Computed values

According to DFT (r2SCAN), Y8RuZn2 (C2/m) has an electric field gradient Vzz at Ru of -5.57 ×10²¹ V/m², a Ru quadrupolar asymmetry parameter ηQ of 0.86, an absolute value of eQV_zz/h at the ruthenium nucleus of 62.0 MHz, a highest-frequency Ru NQR line of 16.8 MHz, an electric field gradient Vzz at Zn of -4.03 ×10²¹ V/m² and a Zn quadrupolar asymmetry parameter ηQ of 0.52.
At the r2SCAN+rVV10 level, Ag(111) on MgGa2O4(001) (spinel structure) shows an equilibrium interface separation deq of 2.63 Å.
At the DFT (r2SCAN) level, Hf2NiPt (P21/m) (remark: metallic, and in good metals electrons carry most of the heat) shows a Pugh's ratio B/G of 3.58, a speed of longitudinal sound waves of 4.07 km s⁻¹, a shear wave velocity of 1.84 km s⁻¹, a mean acoustic wave velocity of 2.07 km s⁻¹, a T_Debye of 238 K and a κ_min of 0.64 W/(m K).
At the r2SCAN+rVV10 level, La3AuS6 (P-1) shows a Pugh's ratio B/G of 3.02, a speed of longitudinal sound waves of 4.07 km s⁻¹, a shear wave velocity of 1.95 km s⁻¹, a mean acoustic wave velocity of 2.19 km s⁻¹, a T_Debye of 222 K and a κ_min of 0.51 W/(m K).
At the DFT (r2SCAN) level, ordered YSe1.75S0.25 (P1) shows a volume per atom of 22.9 Å³/atom.
According to hybrid DFT (HSE06), Al35NbN36 (P3m1) has a calculated band gap of 2.26 eV.
At the r2SCAN+rVV10 level, the (10-10) facet of BaCuSb (P63/mmc) (Cu (out of CuSb) termination above Sb (out of CuSb) and 2 Ba) shows a direction-averaged surface stress (tensile positive) of -0.1 N/m.
At the DFT (r2SCAN) level, Co5CuGe3 (P63/mcm) shows a μ0M of 0.12 T and a spin polarization ratio at the Fermi level of 3 %.
At the DFT (r2SCAN) level, a neutral vacant Ni site in La3Ni4Ge4 (Immm) (Wyckoff position 4j (0.5, 0, 0.1), Ni-rich limit) shows a ΔEf without atomic relaxation of 0.91 eV and a change in net magnetic moment of 0.0 Bohr magnetons.
According to DFT (r2SCAN), Pd2Au5AgHg (P-1) (P-1 chemical order, 0% hetero-pairs) has an electronic density of states near the Fermi level (within about 0.4 eV) of 0.315 states/eV per atom and an energy difference ΔE with respect to the Cm ordered configuration of 0.006 meV/atom.
According to PET-OMat-S (machine-learned potential), Fe4Co3 (R-3m) has a formation energy of -0.05 eV atom⁻¹.
At the PBE0 level, a defect pair of Y at the Al position and Y at the Al position in aluminum nitride shows a pairing energy for Y_Al⁰ + Y_Al⁺ ⇌ (Y_Al–Y_Al)⁺ (positive means attraction) of -0.08 eV and a pairing energy for Y_Al⁰ + Y_Al⁰ ⇌ (Y_Al–Y_Al)⁰ (positive means attraction) of -0.14 eV.